Calculations on BaCo3O6 (barium cobalt oxide) (C2/m) (evaluated at temperature T = 300 K) with r2SCAN+U yield a cubic-to-harmonic force ratio in percent at classical thermal displacements of 13, a 100 × τ_4ph⁻¹/τ_total⁻¹ for heat-carrying modes of 4 and a percentage of κ_lat carried by phonon coherences of 2.
With r2SCAN+rVV10, we obtain for In3AlSb4 (I-42m) (at 600 K) a cubic-to-harmonic force ratio in percent at classical thermal displacements of 26, a 100 × τ_4ph⁻¹/τ_total⁻¹ for heat-carrying modes of 30 and a percentage of κ_lat carried by phonon coherences of 2.
Calculations on BaSeO4 (I41/a) (evaluated at temperature T = 300 K) with DFT (r2SCAN) yield a cubic-to-harmonic force ratio in percent at classical thermal displacements of 16.
Calculations on CoVO4 (Cmcm) (at 300 K) with r2SCAN+U yield a cubic-to-harmonic force ratio in percent at classical thermal displacements of 13, a 100 × τ_4ph⁻¹/τ_total⁻¹ for heat-carrying modes of 2 and a percentage of κ_lat carried by phonon coherences of 1.
Calculations on Ca2ZnAsP (Cmc21) (evaluated at temperature T = 300 K) with DFT (r2SCAN) yield a cubic-to-harmonic force ratio in percent at classical thermal displacements of 19, a 100 × τ_4ph⁻¹/τ_total⁻¹ for heat-carrying modes of 6 and a percentage of κ_lat carried by phonon coherences of 6.
With r2SCAN+rVV10, we obtain for BiSbTe2S (R3m) (evaluated at temperature T = 300 K) a cubic-to-harmonic force ratio in percent at classical thermal displacements of 19, a 100 × τ_4ph⁻¹/τ_total⁻¹ for heat-carrying modes of 11 and a percentage of κ_lat carried by phonon coherences of 11.
With r2SCAN+rVV10, we obtain for SiS2 (P21/c) (evaluated at temperature T = 600 K) a cubic-to-harmonic force ratio in percent at classical thermal displacements of 22, a 100 × τ_4ph⁻¹/τ_total⁻¹ for heat-carrying modes of 19 and a percentage of κ_lat carried by phonon coherences of 7.
With r2SCAN+U, we obtain for ZnNiAl4O8 (R3m) (at 300 K) a cubic-to-harmonic force ratio in percent at classical thermal displacements of 14, a 100 × τ_4ph⁻¹/τ_total⁻¹ for heat-carrying modes of 5 and a percentage of κ_lat carried by phonon coherences of 14.